Computed values

DFT (r2SCAN) predicts that MnNiIr6 (P4/mmm) has a Mn spin moment magnitude (with SOC) of 3.27 μB, a Ni spin moment magnitude (with SOC) of 0.96 μB, an Ir spin moment magnitude (with SOC) of 0.33 μB and a total spin magnetic moment with spin-orbit coupling of 0.26 μB per formula unit.

hybrid DFT (HSE06) gives arsenic substituting for sulfur (As_S) (next to 2 Mo and 1 W) in a sheet of WMoS2Se2 (substituted fraction x = 1/12) a ΔE_sub of 2.3 eV.

DFT (r2SCAN) predicts that AlGeP (No. 156) (at a temperature of 300 K) has a frequency ω at which the normalized cumulative κ_L reaches 50% of 73 1/cm and a frequency ω at which the normalized cumulative κ_L reaches 90% of 175 1/cm.

DFT (r2SCAN) gives KPtO6I (No. 149) a lowest ω_opt(Γ) (< 0 if imaginary) of 109.6 1/cm.

DFT (r2SCAN) predicts that HfTi2Rh (P4/mmm) has a colour parameter L* of 80, an a* coordinate in CIELAB color space of 0.00, a CIELAB b* of 8 and a CIELAB chroma of 8.

DFT (r2SCAN) gives MgRhSn (No. 189) (remark: metallic, and in good metals electrons carry most of the heat) a Pugh's ratio B/G of 2.67, a longitudinal sound velocity of 4.60 km/s, a v_t of 2.30 km/s, an average elastic wave velocity v_m of 2.58 km/s, a Debye temperature of 293 K and a lower limit of lattice thermal conductivity of 0.74 W/(m K).

DFT (r2SCAN) gives V5Mn4Co (No. 123) an electric field gradient V_zz at Co of 0.43 ×10²¹ V/m², a quadrupole asymmetry parameter for cobalt of 0.00, a Co NQCC (absolute value) of 4.40 MHz and a highest zero-field quadrupole resonance frequency of the Co nuclei of 0.942 MHz.

DFT (r2SCAN) predicts that TiFeRuGe (No. 216) (remark: signs depend on the cell's orientation) has a piezoelectric stress coefficient e14 of 0.10 C/m².

DFT (r2SCAN) predicts that Ca6N3I2Br (No. 164) has an electric field gradient V_zz at I of 24.9 ×10²¹ V/m², a quadrupole asymmetry parameter for iodine of 0.00, an I NQCC (absolute value) of 414 MHz, a highest zero-field quadrupole resonance frequency of the I nuclei of 124 MHz, an electric field gradient V_zz at Br of 8.17 ×10²¹ V/m² and a quadrupole asymmetry parameter for bromine of 0.00.

hybrid DFT (HSE06) predicts that Ge_Si at the SiO2/Si(001) interface, interface model with a dimer (sheet concentration of 1.69×10¹⁴ atoms/cm²) (remark: an idealized interface; this method failed its lab check) has a segregation energy relative to bulk silicon of -0.06 eV and an electron potential energy step due to the dopant, SiO2 side minus Si side of -0.04 eV.

r²SCAN+SOC predicts that CoRh3 (No. 44) has an orbital contribution to the Co magnetic moment with spins oriented along the a axis of 0.086 μB and a m_orb(Co) for M ∥ c of 0.084 μB.

DFT (r2SCAN) gives Gd3InO6 (No. 36) (at a temperature of 300 K) a third-order force as a percentage of the second-order force for classical thermal displacements of 17, a four-phonon scattering as a percentage of all scattering of heat-carrying phonons of 7 and an off-diagonal contribution to lattice thermal conductivity in percent of 9.